| formula | space group | functional | result |
|---|---|---|---|
| tetragonal Nb2MoPt | P4/mmm | hybrid DFT (HSE06) | cell volume V 66.00 Å³; number of atoms in the cell 4 |
| hexagonal Ag5In | P-62m | AM05 | conventional cell volume 103.9 Å³; number of atoms in the cell 6 |
| hexagonal Ni2SeTe | P-6m2 | SevenNet-0 (machine-learned potential) | unit cell volume 68.21 Å³; number of formula units Z 1; volume per atom 17.05 Å³ |
| monoclinic AlTi | C2/m | SevenNet-0 (machine-learned potential) | conventional cell volume 357.9 Å³; number of atoms in the cell 20 |